Mn2ZrF8 in C2/m
functional: r²SCAN+U
spacing between the uppermost valence band and the next one of like spin: 0.09 eV

bronze-phase titanium dioxide, P(O) (site 2 of 4), 1 out of 24
functional: HSE06
computed largest energy gap near the Fermi level: 1.681 eV
computed energy gap between occupied and unoccupied states: 1.681 eV
total spin moment per cell: 1 μ_B
maximum spin magnetic moment on a single atom: 0.376 μ_B
experimental value: TiO2 (TiO2 (B), C2/m): band gap 3.0 eV (n-type)